Computed values

formula	space group	system	functional	remark	total magnetic moment per atom [μ_B/atom]
MnTiO3	R3c	-	r2SCAN+U	-	0.0
Y2TiN2	Cm	-	r²SCAN	the magnetic order is undecided	0.0
vanadium iron arsenide VFeAs2	Pmc21	two-up, two-down spin sequence	WC	-	0.0
orthorhombic Sr(N<sub>3</sub>)<sub>2</sub> (strontium azide)	Fddd, No. 70	-	HSE06	-	0.0
orthorhombic Ba<sub>3</sub>RuN<sub>3</sub>	Cmcm, No. 63	-	r²SCAN	-	0.0
rhombohedral Ag<sub>2</sub>MnPuO<sub>6</sub>	R-3, No. 148	-	r²SCAN	-	0.5
orthorhombic YCo<sub>2</sub>Zn<sub>5</sub>	Immm, No. 71	-	r²SCAN	-	0.0
CaPtSbO6	P-31c	-	r²SCAN	-	0.1